First-principles data

In2Ga5AlP8 (space group P3m1) was studied in PET-OMAD-S (machine-learned potential), where its volume of the unit cell (16 atoms) equals 343.2 Å³.
2H-SiC was studied in GGA-PBE, where its volume of the unit cell (4 atoms) equals 42.27 Å³ and its volume per atom equals 10.57 Å³.
Sc5Ag4Sn (space group P4/mmm) was studied in GGA-PBEsol, where its volume of the unit cell (Z = 1) equals 198.6 Å³.
Within r²SCAN, Ag1 Ga1 Sc1 (space group P-62m, No. 189) is found to have a volume of the unit cell of 165.2 Å³ and a number of formula units Z of 3.
Within SevenNet-0+D3(BJ) (machine-learned potential), O8 Si3 Sn1 (space group Cmmm, No. 65) is found to have a volume of the unit cell of 214.3 Å³ and a number of formula units Z of 2.
zinc-blende GaAs (space group F-43m) was studied in PET-OMAD-S (machine-learned potential), where its volume of the unit cell (Z = 4) equals 181.7 Å³.
Within MACE-MPA-0 (machine-learned potential), Co1 Si1 (space group Immm, No. 71) is found to have a volume of the unit cell of 90.62 Å³, a number of formula units Z of 4 and a volume per atom of 11.33 Å³.
Al6 Co2 Ni3 Ru1 (space group Pmm2, No. 25) was studied in HISS, where its volume of the unit cell equals 143.9 Å³ and its number of formula units Z equals 1.
Within r2SCAN+rVV10, Br1 Zr1 (space group P-3m1, No. 164) is found to have a volume of the unit cell of 98.60 Å³, a number of formula units Z of 2 and a volume per atom of 24.65 Å³.
Within r²SCAN, Ca3 O13 P4 (space group C2/c, No. 15) is found to have a volume of the unit cell of 991.2 Å³ and a number of formula units Z of 4.
Al1 Mg1 (space group R-3m, No. 166) was studied in PET-OMat-S (machine-learned potential), where its volume of the unit cell (hexagonal axes, Z = 3) equals 116.6 Å³ and its volume per atom equals 19.44 Å³.
Within r²SCAN, Mo1 Si3 Ti4 (space group I4/mcm, No. 140) is found to have a volume of the unit cell of 484.8 Å³, a number of atoms in the cell of 32 and a volume per atom of 15.15 Å³.
Within GGA-PBEsol, La1 Na1 O7 Ta2 (space group I-4m2, No. 119) is found to have a volume of the unit cell (22 atoms) of 322.3 Å³.
Within r²SCAN, Au2 Ba1 Pd3 (space group P6/mmm, No. 191) is found to have a volume of the unit cell (6 atoms) of 123.1 Å³ and a volume per atom of 20.52 Å³.
Within DFT-LDA, O12 Rb2 Se4 Zn3 (space group P21/c, No. 14) is found to have a volume of the unit cell of 1351 Å³, a number of formula units Z of 4 and a volume per atom of 16.08 Å³.
Within r2SCAN+rVV10, TiTe2 (space group P63mc) is found to have a volume of the unit cell (6 atoms) of 166.8 Å³ and a volume per atom of 27.79 Å³.
Within r²SCAN, M'-YTaO4 (space group P2/c, No. 13) is found to have a volume of the unit cell of 147.2 Å³ and a number of atoms in the cell of 12.
Within GGA-PBEsol, Nb2Ru7 (space group C2/m) (remark: doubtful: it relaxed to a cell whose proportions differ from the given one's by over 8%) is found to have a volume of the unit cell (Z = 2) of 263.2 Å³.
Within r²SCAN, Bi2 Pd4 Sb2 Zr3 (space group I-42m, No. 121) is found to have a volume of the unit cell (22 atoms) of 518.3 Å³ and a volume per atom of 23.56 Å³.
Within r²SCAN, Al3 In1 P4 (space group P3m1, No. 156) is found to have a volume of the unit cell of 174.2 Å³ and a number of formula units Z of 1.
Al2 As3 Ga2 P1 (space group Pmm2, No. 25) was studied in HSE, where its volume of the unit cell equals 178.4 Å³ and its number of formula units Z equals 1.
Within DFT-LDA, Ag3 In2 Ni1 (space group P2/m, No. 10) is found to have a volume of the unit cell (Z = 1) of 100.3 Å³.
Within r2SCAN+U, Co2V2O7 (space group P21/c) is found to have a volume of the unit cell of 515.2 Å³, a number of formula units Z of 4 and a volume per atom of 11.71 Å³.
Within MACE-MPA-0 (machine-learned potential), Ag12 In3 Ni1 (space group P4/mmm, No. 123) is found to have a volume of the unit cell of 292.6 Å³ and a number of formula units Z of 1.